According to r²SCAN, Y3Ni4Ga2 (C2/m) has an absorption of a small sphere in water (400 to 700 nm) of 20 μm²/μm³ and an absorption of a small sphere in water (700 to 1350 nm) of 5.9 μm²/μm³.

In the lab, CdP2 (α, Pna21) shows a density of 4.18 g/cm³ (single crystal, X-ray). At the r²SCAN+rVV10 level, β-CdP2 (P43212) shows a density of 4.19 g/cm³, an energy above competing phases of -30 meV/atom and a cohesive energy of 2.99 eV/atom.

According to Meep, on r²SCAN, Sc2TaC2N (P-3m1) has a wire-grid extinction ratio at 248 nm of 49.1 dB and a wire-grid transmittance at 248 nm of 40 %.

According to r²SCAN, Gd5Au2Sb (I4/mcm) has a magnetisation of 2.15 T and a spin polarisation at Fermi level of 35 %.